Computed values

1. Ba₄B₂ON₄ (Cmce), C-for-O substitution: r2SCAN with HSE06 band edges transition level above valence band (-1/-2) 3.26 eV, transition level below conduction band (-1/-2) 0.74 eV
2. Y₂ZnS₄ (Pnma), Zn on the Y site, Wyck. 4a, frac. coords. 0 0 0: r2SCAN with HSE06 band edges zero phonon line (electron capture at charge 0) 2.66 eV, relaxation energy (electron capture at charge 0) 0.61 eV, mean phonon energy (electron capture at charge 0) 23 meV, lower bound on the Huang Rhys factor (electron capture at charge 0) 26.3, classical barrier to nonradiative capture (electron capture at charge 0) 1.71 eV, emission peak if radiative (electron capture at charge 0) 2.05 eV